DFT (r2SCAN) run on CoTeO4 (space group P21/c) finished: total spin moment per formula unit = 0.00 μB
DFT (r2SCAN) run on triclinic Sr6GeRu3SbO18 (space group P1) finished: total spin moment per formula unit = 0.00 μB